Simulation summary

1. amorphous 77.3SiO2-22.7Al2O3 (mol%): r2SCAN+rVV10 (remark: a learned potential made the glass; this method failed its lab check; its conductivities tend to be low) Allen-Feldman thermal conductivity at 300 K 0.933 W/mK, thermal diffusivity D at T = 300 K 0.524 mm²/s
2. amorphous 21.9In2O3-43.8ZnO-20.3Ga2O3-14.1Al2O3 (mol%): r2SCAN+rVV10 (remark: a learned potential made the glass; this method failed its lab check; its conductivities tend to be low) Allen-Feldman thermal conductivity at 300 K 0.783 W/mK, thermal diffusivity D at T = 300 K 0.307 mm²/s
3. amorphous As22Te49S29: r2SCAN+rVV10 (remark: a learned potential made the glass; this method failed its lab check; its conductivities tend to be low) Allen-Feldman thermal conductivity at 300 K 0.140 W/mK, thermal diffusivity D at T = 300 K 0.112 mm²/s
4. amorphous Sn80In20 oxide: r2SCAN+rVV10 (remark: a learned potential made the glass; this method failed its lab check; its conductivities tend to be low) Allen-Feldman thermal conductivity at 300 K 0.787 W/mK, thermal diffusivity D at T = 300 K 0.324 mm²/s
5. amorphous 70.1ZnO-14.9Ga2O3-14.9WO3 (mol%): r2SCAN+rVV10 (remark: a learned potential made the glass; this method failed its lab check; its conductivities tend to be low) Allen-Feldman thermal conductivity at 300 K 0.694 W/mK, thermal diffusivity D at T = 300 K 0.271 mm²/s
6. a-In8Se56S36: r2SCAN+rVV10 (remark: a learned potential made the glass; this method failed its lab check; its conductivities tend to be low) Allen-Feldman thermal conductivity at 300 K 0.130 W/mK, thermal diffusivity D at T = 300 K 0.0986 mm²/s
7. amorphous 33.3Al2O3-50.7SiO2-16ZrO2 (mol%): r2SCAN+rVV10 (remark: a learned potential made the glass; this method failed its lab check; its conductivities tend to be low) Allen-Feldman thermal conductivity at 300 K 0.978 W/mK, thermal diffusivity D at T = 300 K 0.468 mm²/s
8. a-Si0.8B0.2O0.391N1.006: r2SCAN+rVV10 (remark: a learned potential made the glass; this method failed its lab check; its conductivities tend to be low) Allen-Feldman thermal conductivity at 300 K 1.23 W/mK, thermal diffusivity D at T = 300 K 0.621 mm²/s
9. amorphous 65Al2O3-35La2O3 (mol%): r2SCAN+rVV10 (remark: a learned potential made the glass; this method failed its lab check; its conductivities tend to be low) Allen-Feldman thermal conductivity at 300 K 0.916 W/mK, thermal diffusivity D at T = 300 K 0.404 mm²/s
10. amorphous 70.9In2O3·29.1WO3: r2SCAN+rVV10 (remark: a learned potential made the glass; this method failed its lab check; its conductivities tend to be low) Allen-Feldman thermal conductivity at 300 K 0.714 W/mK, thermal diffusivity D at T = 300 K 0.294 mm²/s
11. a-As10In6Te76Se8: r2SCAN+rVV10 (remark: a learned potential made the glass; this method failed its lab check; its conductivities tend to be low) Allen-Feldman thermal conductivity at 300 K 0.140 W/mK, thermal diffusivity D at T = 300 K 0.120 mm²/s
12. amorphous 19.5Ga2O3-37.6SnO2-14.8In2O3-28.2ZnO (mol%): r2SCAN+rVV10 (remark: a learned potential made the glass; this method failed its lab check; its conductivities tend to be low) Allen-Feldman thermal conductivity at 300 K 0.796 W/mK, thermal diffusivity D at T = 300 K 0.313 mm²/s
13. amorphous 64SiO2–36Li2O (mol%): r2SCAN+rVV10 (remark: a learned potential made the glass; this method failed its lab check; its conductivities tend to be low) Allen-Feldman thermal conductivity at 300 K 1.03 W/mK, thermal diffusivity D at T = 300 K 0.450 mm²/s
14. a-Ge21In20P12Se47: r2SCAN+rVV10 (remark: a learned potential made the glass; this method failed its lab check; its conductivities tend to be low) Allen-Feldman thermal conductivity at 300 K 0.207 W/mK, thermal diffusivity D at T = 300 K 0.140 mm²/s
15. a-Ge27Se56Te17: r2SCAN+rVV10 (remark: a learned potential made the glass; this method failed its lab check; its conductivities tend to be low) Allen-Feldman thermal conductivity at 300 K 0.136 W/mK, thermal diffusivity D at T = 300 K 0.111 mm²/s
16. a-Si86N14 (mass density 2.564 g cm⁻³): r2SCAN+rVV10 (remark: a learned potential made the glass; this method failed its lab check; its conductivities tend to be low) Allen-Feldman thermal conductivity at 300 K 0.797 W/mK, thermal diffusivity D at T = 300 K 0.433 mm²/s